the monoclinic NiRhBi4(110) surface [P2/m, #10] (sites: 2) was studied in the study of adsorption in the RPA (on RPBE's orbitals and structures), where its energy of OH on one atom less that at its best other site, in the RPA equals 0.21 eV.